compound	space group	theory	remark	result
KMnH2BP2O9	P21/c	r2SCAN+U	-	magnetic moment 0.00 μB per formula unit
WSeS	P-3m1	r2SCAN+D4	-	total magnetic moment 0.00 μB/formula unit
lithium manganese oxide (Li5Mn6O12)	P1	r2SCAN+U	-	M_tot 0.00 μB per formula unit
Co2AgCu	I-4m2	hybrid DFT (HSE06)	doubtful: the cells may be in different spin or electronic states, so their differences needn't come from the stated change; another spin order may be lower	magnetic moment 3.94 μB per formula unit